crystal & symmetry & functional & remark & result \\
\hline
UCu2As2 & P-3m1 & HSE06 & other calculations of this phase find no net moment & net magnetic moment per f.u. 2.0 Bohr magnetons \\
Lu2NiSi6 & C2/m & r2SCAN & - & net moment per formula unit 0.00 μB \\
Li18Cd11Sn9SbHS39 & P1 & r2SCAN & - & net magnetic moment 0.00 μB/formula unit \\
Al2Te3 (aluminum telluride) & #9 & r2SCAN & - & magnetic moment 0.00 μB per formula unit \\
Ba2TiO4 (barium orthotitanate) & #12 & r2SCAN & - & total spin moment 0.00 μB per formula unit \\
VWO4 & #12 & r²SCAN+U & - & total magnetic moment per formula unit 0.00 μB \\
Ca14Ti13O38H3(OH) & #6 & r²SCAN+U & - & net magnetic moment 0.00 μB/formula unit \\
Cs2CrO3 & #12 & r²SCAN+U & - & net magnetic moment 0.00 μB/formula unit \\
CuMnO(SO4) & #12 & r2SCAN & - & magnetic moment per formula unit 4.0 μB \\
NdCdAsO & P4/nmm & r2SCAN & 4f moments left out & net moment 0.00 μB/formula unit \\
KHoS2 & #166 & SOGGA & not the ground state & magnetic moment 4.0 μB per formula unit \\
ErTl3 & #221 & r2SCAN & - & magnetic moment 0.00 μB/formula unit \\
Rh3BeCd & #221 & r2SCAN & - & net magnetic moment 0.00 μB per formula unit \\
Ni5Pd4Pt & #123 & r2SCAN & - & net magnetisation 6.14 μB per formula unit \\
Nb15VN20 & #8 & LDA & - & net moment 0.00 μB/formula unit \\
Os2O3Br4 & #47 & r²SCAN+rVV10 & - & total spin moment 0.00 μB per formula unit \\
CsYCuTe3 & #63 & optB86b-vdW & - & net moment per formula unit 0.00 μB \\
Sc4RuCo & #123 & PBEsol & - & magnetic moment 0.59 μB/formula unit \\
Lu3Fe2Si3 & #63 & r2SCAN & - & net magnetic moment 0.00 μB per formula unit \\
Rb2Au3TlSb2 & #166 & r²SCAN+rVV10 & - & net magnetic moment 0.00 μB per formula unit \\
ZrVZn4 & F-43m & r2SCAN & - & total spin moment 2.81 μB per formula unit \\
CoCl2 (cobalt chloride) & #12 & r²SCAN+rVV10 & - & magnetic moment per formula unit 0.00 μB \\
Li4La2BeSiO8 & #111 & HSE06 & - & total magnetic moment 0.00 μB per formula unit \\
Mg2Zr2Se2S3 & #164 & r2SCAN & - & total magnetic moment per formula unit 0.00 μB \\
hexagonal yttrium manganite & #185 & r2SCAN & the magnetic order is undecided & total spin moment 1.33 μB per formula unit \\
AgAlSnS4 & #74 & r2SCAN & - & total spin moment 0.00 μB per formula unit \\
CeCuSn & #186 & PBE+D3 & other calculations of this phase find no net moment & net magnetic moment 0.88 μB per formula unit \\
CdMnTi2O6 & #26 & PBE+U & - & magnetic moment per formula unit 0.00 μB \\
CsLiSO4 (cesium lithium sulfate) & #216 & PBEsol & - & net magnetic moment 0.00 μB per formula unit \\
BaMgGe & #129 & r2SCAN & - & total magnetic moment 0.00 μB per formula unit \\
BaFe2SnO6 & P4/mmm & rSCAN & another spin order may be lower & net magnetisation 7.83 μB per formula unit \\
FeBr2 (iron(II) bromide) & #164 & PBE+U & in its own antiferromagnetic order & magnetic moment 0.00 μB/formula unit \\